{"compound": "rhombohedral BaSnTe2", "space_group": "R-3m", "system": "temperature: 600, carriers: holes, doping: 19", "method": "PBEsol", "holes' deformation potential [eV]": 1.5, "electronic permittivity, as AMSET was given it": 11.7, "static permittivity, as AMSET was given it": 32.3, "polar phonon's effective energy [meV]": 15}
{"compound": "hexagonal TaHS2", "space_group": "P6_3/mmc", "system": "temperature: 300, bands: hse06, carriers: holes, doping: 19", "method": "strained cells' levels (r2SCAN, without spin-orbit coupling)", "holes' deformation potential [eV]": 1.4}
{"compound": "orthorhombic CuSiPS", "space_group": "Pca2_1", "system": "temperature: 300, bands: hse06, carriers: holes, doping: 19", "method": "strained cells' levels (r2SCAN, without spin-orbit coupling)", "holes' deformation potential [eV]": 1.4}
{"compound": "CuBe2BS4", "space_group": "Pmn21", "system": "temperature: 300, bands: hse06, carriers: holes, doping: 19", "method": "strained cells' levels (r2SCAN, without spin-orbit coupling)", "holes' deformation potential [eV]": 1.9}
{"compound": "pyrite-type MgSe2", "system": "temperature: 300, carriers: holes, doping: 19", "method": "r2SCAN", "holes' deformation potential [eV]": 1.4, "electronic permittivity, as AMSET was given it": 6.5}
{"compound": "hexagonal molybdenum sulfide selenide", "space_group": "P6_3mc", "system": "temperature: 300, bands: hse06, carriers: holes, doping: 19", "method": "strained cells' levels (r2SCAN, without spin-orbit coupling)", "holes' deformation potential [eV]": 4.4}